First-principles data

| Crystal | Symmetry | Method | Result |
|---|---|---|---|
| CuBaTeF | #129 | DFT-PBEsol | unit cell volume 176.3 Å³; number of atoms in the cell 8; volume per atom 22.03 Å³ |
| ordered Ga0.5Al0.5Sb | #115 | DFT-PBE | unit cell volume 120.6 Å³; number of atoms in the cell 4 |